Calculated properties

With r2SCAN+rVV10, we obtain for BeGeN2 [P3m1] a work of adhesion to Ag(111) (r2SCAN+rVV10) of 1.42 J/m², an interfacial energy γ with the silver (111) surface calculated using r2SCAN+rVV10 of 1.62 J/m² and a ratio of work of adhesion to work of cohesion for the interface with Ag(111) (DFT, r2SCAN+rVV10) of 0.60.